First-principles data

Q: What does r2SCAN+rVV10 give for FrAgNpSe₃ (Cmcm)?
A: The formation energy per atom is -1.33 eV atom⁻¹.

Task: estimate the r2SCAN result for FePd5Zn4 (P4/mmm).
Answer: formation energy per atom -0.49 eV atom⁻¹

Q: What does PBEsol give for Au₂In₄Sn (I4mm)?
A: The formation energy per atom is -0.08 eV atom⁻¹.

Q: What does r2SCAN give for CaIn2 (P63/mmc)?
A: The formation energy per atom is -0.59 eV atom⁻¹.